DFT results

Formula & Space group & Functional & Result \\
\hline
RhGeTe3 & R-3 & r2SCAN+rVV10 & elastic constant (C15) -5.9 GPa \\
SrLa2Co3O9 (strontium lanthanum cobalt oxide) & C2/c & r2SCAN+U & elastic constant (C46) -17.3 GPa \\
BaY2MnS5 & I4/mcm & r2SCAN & elastic constant (C11) 107 GPa; elastic constant (C12) 54.7 GPa; elastic constant (C13) 39.9 GPa; elastic constant (C33) 124 GPa; elastic constant (C44) 31.5 GPa; elastic constant (C66) 41.5 GPa \\
Sn6AsSe3S2 & C2/m & r2SCAN+rVV10 & elastic constant (C11) 97.0 GPa; elastic constant (C12) 33.8 GPa; elastic constant (C13) 50.5 GPa; elastic constant (C22) 84.7 GPa; elastic constant (C23) 44.9 GPa; elastic constant (C33) 82.4 GPa \\
intermetallic Nb5VW4 & P4/mmm & r2SCAN & elastic constant (C11) 343 GPa; elastic constant (C12) 139 GPa; elastic constant (C13) 147 GPa; elastic constant (C33) 314 GPa; elastic constant (C44) 45.3 GPa; elastic constant (C66) 54.6 GPa \\
MnAg2GeS4 & I-42m & r2SCAN & elastic constant (C11) 74.1 GPa; elastic constant (C12) 55.8 GPa; elastic constant (C13) 53.9 GPa; elastic constant (C33) 82.8 GPa; elastic constant (C44) 20.0 GPa; elastic constant (C66) 26.5 GPa \\
intermetallic CaLa3Sn2 & Ibam & r2SCAN & elastic constant (C11) 86.5 GPa; elastic constant (C12) 24.5 GPa; elastic constant (C13) 11.4 GPa; elastic constant (C22) 103 GPa; elastic constant (C23) 27.7 GPa; elastic constant (C33) 90.3 GPa \\
Sc2Hf & C2/m & r2SCAN & elastic constant (C11) 120 GPa; elastic constant (C12) 38.0 GPa; elastic constant (C13) 40.6 GPa; elastic constant (C22) 141 GPa; elastic constant (C23) 44.2 GPa; elastic constant (C33) 136 GPa \\
C14H16N2S4 & C2/c & r2SCAN+rVV10 & elastic constant (C11) 22.9 GPa; elastic constant (C12) 8.5 GPa; elastic constant (C13) 9.2 GPa; elastic constant (C22) 17.5 GPa; elastic constant (C23) 7.9 GPa; elastic constant (C33) 19.1 GPa \\
Rb3PaSn2S6 (rubidium protactinium tin sulfide) & C2/m & r2SCAN+rVV10 & elastic constant (C44) 23.7 GPa; elastic constant (C55) 24.7 GPa; elastic constant (C66) 21.8 GPa; elastic constant (C15) -9.9 GPa; elastic constant (C25) 11.0 GPa; elastic constant (C35) 1.4 GPa \\
Mn2SiO3(OH)2·H2O & Pca21 & r2SCAN+U+rVV10 and HSE06 & elastic constant (C11) 139 GPa; elastic constant (C12) 49.2 GPa; elastic constant (C13) 69.7 GPa; elastic constant (C22) 119 GPa; elastic constant (C23) 45.1 GPa; elastic constant (C33) 169 GPa \\
C5H4Br2CuN & P21/c & r2SCAN+rVV10 & elastic constant (C44) 5.7 GPa; elastic constant (C55) 4.1 GPa; elastic constant (C66) 3.2 GPa; elastic constant (C15) 0.4 GPa; elastic constant (C25) 0.3 GPa; elastic constant (C35) -1.4 GPa \\